Computed values

lithium strontium lead phosphide Li₂SrPbP₂ in No. 164 | DFT (PBEsol) | lowest optical phonon frequency at Γ (imaginary shown as negative): 62.79 cm-1 | strong-absorption onset (α = 10 μm⁻¹): 1.251 eV | reflectance at 589 nm: 54.09 % | n at 589 nm: 4.606 | k at 589 nm: 2.950 | n at 193 nm: 1.179
intermetallic YMg₃Pd₁₂ in No. 123 | DFT (r2SCAN) | R(450 nm): 58 % | R(550 nm): 52 % | R(633 nm): 52 % | R(650 nm): 52 %
Ag2CdSnTe4 in I-42m, +2% uniaxial strain along [001] | DFT (PBEsol) | cell volume per atom: 32.9 Å³ per atom
intermetallic Zr₂CoGa₃, thin (101̄0)-oriented layer, ca. 9 Å thick, in the ordered crystal's own setting, outermost Ga sites occupied by Si | hybrid DFT (HSE06) | vacuum work function: 3.64 eV
titanium gold antimonide Ti₃AuSb₅ in No. 193 | r2SCAN+rVV10 | formation energy per atom: -0.04 eV/atom
BaGa₂As₂O₇ in No. 155, CB electrons | HSE06+SOC | Seebeck coefficient S at T = 900 K and doping concentration 1e+18 cm⁻³: -753 uV/K | Seebeck coefficient S at T = 900 K and doping concentration 1e+19 cm⁻³: -554 uV/K | Seebeck coefficient S at T = 900 K and doping concentration 1e+20 cm⁻³: -356 uV/K | Seebeck coefficient S at T = 900 K and doping concentration 1e+21 cm⁻³: -155 uV/K
copper magnesium chloride Cu₂MgCl₄ in No. 39, pressurized to 1.5 GPa | r2SCAN0 | calculated band-gap energy: 3.94 eV
lithium phosphide in No. 223 | vdW-DF3-opt1 | calculated band-gap energy: 1.11 eV
cubic ZnS(100)/tetragonal ZnSiAs₂(100), fit 3 | r2SCAN+rVV10 (remark: not checked against measurements) | E_v(film) - E_v(substrate): -0.87 eV | E_c(film) - E_c(substrate): 0.51 eV
potassium chromium fluoride KCr₂F₇ in No. 65 | DFT (r2SCAN) (remark: not the ground state) | formation energy per atom: -3.00 eV/atom
palladium platinum antimonide Pd₈PtSb₂ in No. 71 | DFT (r2SCAN) | bare Drude plasma energy: 4.19 eV | smallest principal value of unscreened ħω_p: 3.76 eV | −ε_1/ε_2 at 633 nm: 0.37 | solar absorptance of an opaque sample: 34 % | daylight transmission at 10 nm thickness: 24 % | spectral width of the indefinite-permittivity range: 0.00 eV
intermetallic MnCo₂ in No. 12 | DFT (r2SCAN) | net magnetization: 2.40 Bohr magnetons per atom
sodium praseodymium thulium sulfide Na₃PrTm₂S₆ in No. 12 | DFT (r2SCAN) | effective mass of holes in the b direction: 0.97 m_e | hole mass along the a-axis: 0.98 m_e | effective hole mass along the ab-plane normal: 1.9 m_e
C13H12N4O in P-1 | r2SCAN+rVV10 | electron effective mass for density of states calculations: 4.6 m_e | CB effective density of states at 300 K: 2.5e+20 cm^-3 | energy separation between the two lowest conduction bands: 0.05 eV | hole effective mass m_h*: 12 m_e | hole density-of-states effective mass: 7.0 m_e | effective density of states for holes at T = 300 K: 4.7e+20 cm^-3
ZrFe4Au in F-43m | DFT (r2SCAN) | avg. Bader charge (Zr): 1.59 e | avg. Bader charge (Fe): -0.14 e | avg. Bader charge (Au): -1.02 e
intermetallic Sr₂CuZn in No. 160 | r2SCAN+SOC | electronic DOS in a window of about ±0.2 eV centered on the Fermi energy: 0.664 states/eV per atom | mean Fermi velocity ⟨v_F⟩: 5.221 10⁵ m/s